{"compound": "L10 FeNi", "space_group": "P4/mmm", "method": "PET-OMat-S (machine-learned potential)", "unit cell volume [Å³]": 22.39, "number of atoms in the cell": 2}
{"compound": "KSe (potassium selenide)", "space_group": "P-6m2", "method": "PBEsol+D3(BJ)", "unit cell volume [Å³]": 122.3, "number of atoms in the cell": 4, "volume per atom [Å³]": 30.58}
{"compound": "SrZrO3 (strontium zirconium oxide)", "space_group": "C2/c", "method": "SevenNet-0 (machine-learned potential)", "unit cell volume [Å³]": 643.1, "number of formula units Z": 8}
{"compound": "Zr2YO5Cl", "space_group": "P-3m1", "method": "r2SCAN+rVV10", "unit cell volume [Å³]": 243.4, "number of formula units Z": 2}
{"compound": "L12 Ni3Pt", "space_group": "Pm-3m", "method": "EAM (force field)", "unit cell volume [Å³]": 45.80, "number of atoms in the cell": 4, "volume per atom [Å³]": 11.45}
{"compound": "Ta3NbTe8", "space_group": "R-3m", "method": "r2SCAN+rVV10", "unit cell volume (hexagonal axes) [Å³]": 992.9, "number of formula units Z": 3}
{"compound": "intermetallic Sc2PdCu", "space_group": "Fm-3m", "method": "HISS", "unit cell volume (Z = 4) [Å³]": 283.8}
{"compound": "Ti3Hf3CN5", "space_group": "P2/m", "method": "PBE", "unit cell volume [Å³]": 131.5, "number of atoms in the cell": 12}